Calculated properties

When Rb2PbF2Cl2 (I4/mmm) is calculated with PBEsol, the conventional cell volume (Z = 2) is 383.0 Å³.
When NbMo3S8 (P-6m2, No. 187) is calculated with rev-vdW-DF2, the conventional cell volume (Z = 1) is 217.8 Å³.
When PtAu3 (R-3m, No. 166) is calculated with r2SCAN, the conventional cell volume (hexagonal axes) is 202.7 Å³ and the number of atoms in the cell is 12.
We ran r2SCAN+rVV10 on MgSiAs2 (Pna2_1, No. 33) and found that its conventional cell volume (Z = 4) is 372.8 Å³.